First-principles data

Task: estimate the DD-RSH-CAM result for CaH2CdO2Cl2 in P3m1.
Answer: theoretical smallest direct gap 6.744 eV

Task: estimate the HSE06 result for Rb2NaP in P6_3/mmc (ε_biax = +1.5% in the (0001) plane).
Answer: theoretical smallest direct gap 0.801 eV, energy relative to the unstrained cell 1.560 meV/atom and mean in-plane stress, positive in tension 0.482 GPa

Q: What does LDA give for PbCd5S4Se2 in P3m1?
A: The theoretical smallest direct gap is 0.478 eV.

Task: estimate the rVV10 result for SiF4 in C2/c (+1% biaxial strain in the (001) plane).
Answer: theoretical smallest direct gap 7.490 eV